Compound; Space group; Method; Result
orthorhombic SrTiSiO5; P212121; HSE; "volume of the unit cell 421.1 Å³; number of atoms in the cell 32"
monoclinic potassium manganese rhenium oxide K2Mn2ReO6; C2/m; r²SCAN; "unit cell volume 304.5 Å³; number of atoms in the cell 22"
rhombohedral TiMo(PO4)3; R-3; r²SCAN; unit cell volume (hexagonal axes, 102 atoms) 1386 Å³
YAuO2; R-3m; r²SCAN; "conventional cell volume (hexagonal axes, Z = 3) 198.0 Å³; volume per atom 16.50 Å³"
orthorhombic Ti3HfC3N; Amm2; GGA-PBEsol; "cell volume 165.7 Å³; number of formula units Z 2"
monoclinic Mg3Y2LuN3O3; C2/m; r²SCAN; "cell volume (Z = 2) 298.1 Å³; volume per atom 12.42 Å³"
tetragonal strontium scandium oxide Sr3Sc2O7; I4/mmm; MACE-MPA-0 (machine-learned potential); "volume of the conventional unit cell 356.0 Å³; number of atoms in the cell 24"
tetragonal Nb12Sb4H; P-4m2; r²SCAN; "conventional cell volume (17 atoms) 297.2 Å³; volume per atom 17.48 Å³"
Sc4NiCu3; P4/mmm; TM; "volume of the conventional unit cell 131.5 Å³; number of atoms in the cell 8; volume per atom 16.44 Å³"
tetra-auricupride (AuCu); -; EAM (force field); "unit cell volume 28.85 Å³; number of formula units Z 1"
orthorhombic lanthanum indium silicide La2InSi2; Pbam; r²SCAN; "conventional cell volume 512.8 Å³; number of formula units Z 4; volume per atom 25.64 Å³"
monoclinic chromium niobium ruthenium selenide CrNbRuSe6; Pc; r²SCAN+rVV10; "cell volume (72 atoms) 1481 Å³; volume per atom 20.57 Å³"